{"compound": "LaNbF7", "space_group": "P21", "method": "r2SCAN+rVV10", "remark": "the magnetic order is undecided", "largest atomic moment [μB]": 0.46, "magnetisation [T]": 0.00, "lead of parallel spins over the best other order [meV per magnetic atom]": -1}
{"compound": "ZrCo3", "space_group": "Cmcm", "method": "r2SCAN meta-GGA", "largest atomic moment [μB]": 1.75, "magnetisation [T]": 0.89, "size of the spin polarisation at Fermi level [%]": 46, "lead of parallel spins over the best other order [meV per magnetic atom]": 56}